Simulation summary

compound & symmetry & system & method & remark & result \\
\hline
V₂RuN & R3m, no. 160 & - & r²SCAN & - & average Bader volume of V 8.9 Å3; average Bader volume of Ru 17.5 Å3; average Bader volume of N 9.2 Å3 \\
Nb8TaW3 & C2/m & - & PBEsol & - & compression modulus 211 GPa \\
TaW₃Mo₄Ru₄Pt₄ & Immm, no. 71 & - & PBEsol & - & V/N 14.8 A^3/atom \\
SrLa2Cu2 & P4/mbm & - & r²SCAN & - & density of electronic states at ε_F 0.98 per eV per atom \\
MnVO₄ & C2/c, no. 15 & - & r²SCAN & - & modulus of rigidity 50 GPa; modulus of elasticity 123 GPa \\
La₄Zr₃O₁₂ & P1̄, no. 2 & - & r²SCAN & - & phonon free energy F_ph(50 K) 57 meV per atom; phonon free energy F_ph(100 K) 55 meV per atom; phonon free energy F_ph(200 K) 45 meV per atom; phonon free energy F_ph(298 K) 27 meV per atom; phonon free energy F_ph(600 K) -68 meV per atom; phonon free energy F_ph(1000 K) -250 meV per atom \\
V₂PdPt₉ & P4/mmm, no. 123 & - & r²SCAN & - & d_NN(V–Pt) 2.66 Å; nearest-neighbour Pt–Pt distance 2.73 Å; d_NN(Pd–Pt) 2.75 Å \\
Ba₂HfNbSe₆ & P4/mmm, no. 123 & - & SOGGA & - & near-Fermi-level density of states (DOS, window half-width ≈ 0.2 eV) 0.320 states/eV per atom \\
ScGeSbO6 & P42nm & N on O's site, site 4c at 0.18 0.18 0.49, in the growth that favours it most & r2SCAN with HSE06 band edges & - & defect formation energy with E_F halfway between the VBM and CBM 3.67 eV \\
Hf₃NbIn₂ & Cmmm, no. 65 & - & r²SCAN & - & average Bader volume of Hf 18.0 Å3; average Bader volume of Nb 21.7 Å3; average Bader volume of In 24.9 Å3 \\
monoclinic Al₂O₃(100) deposited on CuGaTe₂(103) & - & - & r2SCAN+rVV10 & - & interface separation energy 0.31 J/m^2; minimum atom–atom distance between film and substrate 2.03 Å; interface dipole potential -0.34 eV \\
Dy₂O₂Te & I4/mmm, no. 139 & - & r²SCAN & 4f levels left out & calculated min. direct gap 2.70 eV; calculated energy gap including spin-orbit interaction 1.43 eV; calculated lowest direct energy gap with spin–orbit effects 2.41 eV \\